First-principles data

According to r2SCAN+U, F<sub>6</sub>Mn<sub>2</sub>Sc<sub>2</sub>Si (Fd-3m) has an energy lowering from the trial's own spin structure to the most stable one found, whether collinear or non-collinear of 0.0 meV per magnetic atom, an energy gain of noncollinear order at fixed geometry of 0.0 meV per magnetic atom, an E(lowest collinear) − E(noncollinear) of 0.0 meV per magnetic atom, a noncoplanar stabilization energy relative to the most stable coplanar or collinear spin configuration of 0.0 meV per magnetic atom, an energy gain of the most stable spin configuration, collinear or otherwise, over ferromagnetic alignment of 0.0 meV per magnetic atom and a net magnetization μ₀M with unconstrained spin directions of 0.66 T.